DFT results

| Crystal | Symmetry | Case | Theory | Remark | Result |
|---|---|---|---|---|---|
| Ni$_3$Zn$_7$ | C2/m | - | r2SCAN | - | interband ε2 (3 eV) 23; interband ε2 (5 eV) 9.1 |
| LaZnTl | P63/mmc | - | r2SCAN | - | states at the Fermi level 0.31 per eV per atom |
| Ca$_3$Sn$_4$Te$_8$ | C2/m | - | HSE06 | - | computed band gap with spin-orbit coupling 0.00 eV |
| melt-quenched amorphous Si$_{27}$B$_{36}$H$_{37}$ (ρ = 2.069 g/cm³) | - | - | r2SCAN+rVV10 | a learned potential made the glass | harmonic heat capacity (100 K) 0.290 J/(g K); harmonic heat capacity (150 K) 0.476 J/(g K); harmonic heat capacity (200 K) 0.665 J/(g K); harmonic heat capacity (250 K) 0.845 J/(g K); harmonic heat capacity (300 K) 1.00 J/(g K); harmonic heat capacity (400 K) 1.25 J/(g K) |
| YMgInS$_4$ | Imma | - | r2SCAN | - | computed least direct gap 1.20 eV |
| Li$_3$NbO$_4$(110)/Mg$_2$GeO$_4$(110) heterojunction | - | - | r2SCAN+rVV10 with HSE06 band edges | - | valence offset (film less substrate) 0.26 eV; conduction offset (film less substrate) 0.49 eV |
| Ga4AlSb5 | R3m | C on Sb's site, site 3a at 0 0 0.85 | HSE06 | - | transition level above valence band (0/-1) 0.02 eV; transition level below conduction band (0/-1) 0.94 eV |
| Ba$_3$Pd$_2$As$_4$ | C2/m | - | r2SCAN+rVV10 | - | interband ε2 (3 eV) 8.9; interband ε2 (5 eV) 6.4 |
| SnGeSb2Se5 | R3m | - | r2SCAN+rVV10 | - | lowest optical phonon at the zone centre (negative if imaginary) 26.53 cm⁻¹ |
| KLiUTe3 | Cmcm | - | r2SCAN+rVV10 | - | energy of formation -1.16 eV/atom |
| T′-La$_2$CuO$_4$ | I4/mmm | - | r2SCAN shifted to the HSE06 gap | - | computed onset above band gap 0.68 eV; onset of direct absorption at 10 per μm 3.02 eV; direct absorption at 589 nm 0.00 per μm; efficiency of an ideal solar cell 0.5 μm thick by direct absorption 4.7 % |
| Sr2Pd4Bi3 | Cmce | - | r2SCAN | - | unscreened plasma energy of free electrons 3.05 eV; least unscreened plasma energy over polarisations 2.92 eV; lowest plasmon 11.39 eV; plasmonic quality −ε1/ε2 at 633 nm 0.23; sunlight absorbed by an opaque piece 44 %; daylight through a 10 nm film 37 % |
| CsUSeS | R3m | - | r2SCAN+rVV10 | - | interband ε2 (3 eV) 0.43; interband ε2 (5 eV) 4.8 |
| GeSiAs$_2$ | P3m1 | - | HSE06 with spin-orbit coupling where it matters, averaged at 300 K, over all directions | - | mean hole mass in HSE06 0.24 mₑ |
| Rb$_2$SnBr$_6$ | I4/m | 119Sn Mössbauer spectrum | r2SCAN+rVV10 | - | isomer shift against CaSnO3 or SnO2 (Sn) 1.03 mm/s; quadrupole splitting (Sn) -0.03 mm/s; field gradient Vzz (Sn) 0.34 ×10²¹ V/m²; field gradient's asymmetry (Sn) 0.00 |
| CaRhCoP$_2$ | I$\bar{4}$m2 | [110], [001] shear strain component = +3% | PBEsol | - | lowest optical phonon at the zone centre (negative if imaginary) 138.9 cm⁻¹ |
| IrAsSe | Pca2$_1$ | for T = 300 K | r2SCAN | - | lattice thermal conductivity (a) 23 W/(m K); lattice thermal conductivity (b) 22 W/(m K); lattice thermal conductivity (c) 24 W/(m K) |
| SmMgTl | P$\bar{6}$2m | - | r2SCAN | - | plasma frequency 1.27 eV; rms Fermi velocity 4.08 ×10⁵ m/s; resistivity times mean free path 134 ×10⁻¹⁶ Ω m²; lowest plasma frequency 0.95 eV; highest plasma frequency 1.74 eV; resistivity times mean free path along best axis 74.7 ×10⁻¹⁶ Ω m² |
| melt-quenched amorphous Zr$_{33.33}$O$_{66.67}$ | - | substitutional osmium on the zirconium site (OsZr), site-mean value, ε$_F$ = 0 at VBM, reference phases: osmium (hcp), zirconium (ω) | r2SCAN | the same calculation in HSE06 failed its lab check; a learned potential made the glass | formation energy (charge +2) 6.58 eV; formation energy (charge +1) 7.57 eV; formation energy (charge 0) 9.53 eV; formation energy (charge -1) 12.07 eV; formation energy (charge -2) 15.06 eV |
| Y4Rh2Cu | R-3m | - | r2SCAN | - | mean Bader charge (Y) 1.50 e; mean Bader charge (Rh) -2.42 e; mean Bader charge (Cu) -1.17 e |
| Pd$_8$InSn$_2$ | C2/m | - | HSE06 | - | computed band gap 0.00 eV |
| Tl3U2NpSe6 | C2/m | - | r2SCAN+rVV10 shifted to the HSE06 gap | - | refractive index at 589 nm (at 23° from b) 2.45; refractive index at 589 nm (at 23° from a) 2.58; refractive index at 589 nm (nearly perpendicular to the ab plane) 2.99 |
| Ag$_2$InBS$_4$ | I$\bar{4}$ | under biaxial strain of +1% in the (001) plane | sX-LDA | - | computed smallest direct gap 2.155 eV |
| LaY$_4$S$_5$ | Immm | - | r2SCAN | - | resistivity times mean free path along worst axis 14.2 ×10⁻¹⁶ Ω m² |
| Ru(0001) on top of CaO(100) | - | - | r2SCAN+rVV10 | this method failed a lab check: work of separation | work of separation 1.01 J/m² |
| Sm$_2$Mo$_2$O$_7$ | I4$_1$/a | - | r2SCAN+U and HSE06 | - | strongest infrared line 385 cm-1; strongest infrared line's intensity 3974 km/mol; total infrared intensity 13208 km/mol; highest polar longitudinal frequency 666 cm-1 |
| PtNiAl$_2$ | I$\bar{4}$m2 | - | SevenNet-0 (machine-learned potential) | - | volume 13.5 Å³/atom |
| CaLa2Te4 | P2/m | at 600 K | r2SCAN+rVV10 | - | frequency below which heat is carried (50%) 35 cm-1; frequency below which heat is carried (90%) 94 cm-1 |
| KHgNiCl$_6$ | C2 | - | r2SCAN+U+rVV10 | - | electron density of states mass 4.0 m_e; effective density of conduction states at 300 K 2e+20 per cm³; distance to the next conduction band of its spin 3.69 eV; distance to the conduction bottom of the other spin 3.06 eV; hole mass 5.0 m_e; hole density of states mass 3.4 m_e |
| Ac(SH)S | P2$_1$/c | - | r2SCAN+rVV10 | - | mean Bader basin volume (Ac) 25.5 Å³; mean Bader basin volume (H) 7.7 Å³; mean Bader basin volume (S) 33.3 Å³ |
| Nb$_4$Mo$_3$Re | Pmmm | - | r2SCAN | - | absorption of a small sphere in water (400 to 700 nm) 11 μm²/μm³; absorption of a small sphere in water (700 to 1350 nm) 4.0 μm²/μm³ |
| YSc2Zr2N5 | R-3m | - | r2SCAN | - | volume 12.3 Å³/atom |